optB88-vdW predicts that Ba3STe2 (P-3m1) has a unit cell volume (6 atoms) of 238.9 Å³.

GFN1-xTB (tight binding) gives ZrTi5N6 (C2/m) a unit cell volume of 222.1 Å³ and a number of formula units Z of 2.

DFT-PBEsol predicts that Ta3Zr2NbN3 (Cm) has a unit cell volume of 248.9 Å³ and a number of atoms in the cell of 18.

DFT (r2SCAN) predicts that Zn3V2O8 (R-3m) has a unit cell volume (hexagonal axes) of 430.2 Å³, a number of atoms in the cell of 39 and a volume per atom of 11.03 Å³.

DFT-PBEsol predicts that cubic zinc(II) sulfide has a unit cell volume of 154.1 Å³ and a number of formula units Z of 4.

DFT (LDA) gives Ga4PAs3 (Pc) a unit cell volume of 344.8 Å³ and a number of atoms in the cell of 16.

r²SCAN+rVV10 gives Rb4VSe4 (P42/nmc) a unit cell volume (18 atoms) of 640.3 Å³ and a volume per atom of 35.57 Å³.

PET-OMAD-S (machine-learned potential) gives BaAl2Se2Te2 (Cccm) a unit cell volume (28 atoms) of 881.2 Å³.

DFT-PBEsol gives Ag2ZnCl4 (Fmm2) a unit cell volume (Z = 4) of 737.1 Å³.

r²SCAN+rVV10 gives BeInAlS4 (I-4) a unit cell volume (14 atoms) of 289.3 Å³.

SevenNet-l3i5+D3(BJ) (machine-learned potential) gives In5GaSb5As (Cm) a unit cell volume (24 atoms) of 788.1 Å³ and a volume per atom of 32.84 Å³.

DFT (r2SCAN) gives Pt5B (P21/c) a unit cell volume of 341.3 Å³ and a number of atoms in the cell of 24.

r²SCAN+rVV10 predicts that La2Zn5Sn (Amm2) has a unit cell volume of 335.8 Å³ and a number of formula units Z of 2.

r²SCAN+rVV10 predicts that KBr2Cl (P4/nmm) has a unit cell volume of 278.6 Å³, a number of atoms in the cell of 8 and a volume per atom of 34.82 Å³.

DFT (r2SCAN) gives BaSr3Be4Si4 (P-3m1) a unit cell volume (12 atoms) of 267.6 Å³.

DFT (r2SCAN) predicts that CaZnSb (P63/mmc) has a unit cell volume of 296.5 Å³ and a number of formula units Z of 4.

PET-OMat-S (machine-learned potential) predicts that Co2CuAl3 (P4/mmm) has a unit cell volume (6 atoms) of 72.97 Å³ and a volume per atom of 12.16 Å³.

DFT-PBE predicts that stannous oxide (I41/a) has a unit cell volume (Z = 16) of 708.5 Å³ and a volume per atom of 22.14 Å³.

hybrid DFT (HSE06) predicts that SrYLuF8 (C2/m) has a unit cell volume (Z = 4) of 580.2 Å³.

DFT (r2SCAN) predicts that sillenite bismuth silicon oxide has a unit cell volume of 1045 Å³, a number of formula units Z of 2 and a volume per atom of 15.83 Å³.

r²SCAN+rVV10 gives La3PtBi (Cmcm) a unit cell volume (20 atoms) of 629.8 Å³.

rVV10 predicts that ZrSeTe (P21/m) has a unit cell volume (6 atoms) of 175.3 Å³.

r²SCAN+rVV10 predicts that K4SbTe7 (P-4m2) has a unit cell volume of 446.9 Å³ and a number of atoms in the cell of 12.

r²SCAN+D3(BJ)-ATM predicts that MgHfSiO5 (Cc) has a unit cell volume (32 atoms) of 386.7 Å³.

DFT (r2SCAN) predicts that LaPd2PtSi (P4mm) has a unit cell volume (Z = 1) of 94.30 Å³ and a volume per atom of 18.86 Å³.

rev-vdW-DF2 gives SnWSeTe3 (P3m1) a unit cell volume (Z = 1) of 163.5 Å³.

DFT (r2SCAN) predicts that sodium metaborate (R-3c) has a unit cell volume (hexagonal axes) of 773.3 Å³, a number of atoms in the cell of 72 and a volume per atom of 10.74 Å³.

DFT-PBEsol predicts that Cr3W5 (Im-3m) has a unit cell volume (Z = 2) of 225.5 Å³.

r²SCAN+SOC predicts that TaPd6Zn (P4/mmm) has a unit cell volume (8 atoms) of 119.0 Å³.

r²SCAN+rVV10 predicts that La3Th (Pm-3n) has a unit cell volume (8 atoms) of 273.2 Å³.

CHGNet 0.3.0 (machine-learned potential) gives zinc metasilicate (C2/m) a unit cell volume of 196.5 Å³, a number of formula units Z of 4 and a volume per atom of 9.826 Å³.

DFT-PBEsol gives ScLi2 (I4/mmm) a unit cell volume (Z = 2) of 119.2 Å³ and a volume per atom of 19.87 Å³.